Formula	Space group	Functional	Result
hexagonal Ca₂Mg₃In	#194	DFT-r2SCAN	D_calc 2.74 g cm⁻³; formation energy with respect to competing phases -26 meV per atom; atomisation energy per atom 2.24 eV atom⁻¹; D(E_F) 0.44 per eV per atom
trigonal Sn₃O(PO₄)F	#143	DFT-r2SCAN	D_calc 4.76 g cm⁻³; formation energy with respect to competing phases 140 meV per atom; atomisation energy per atom 4.63 eV atom⁻¹